First-principles data

Compound & Symmetry & Functional & Result \\
\hline
CsTmCdTe3 & Cmcm & r2SCAN+rVV10 & K_0 23 GPa \\
AsTe5 & Cmmm & r2SCAN+rVV10 & crystallographic density D_x 6.54 g/cm3; energy above the lowest-energy combination of other phases 82 meV/atom; cohesive energy per atom 2.49 eV per atom; N(E_F) 0.52 per eV per atom \\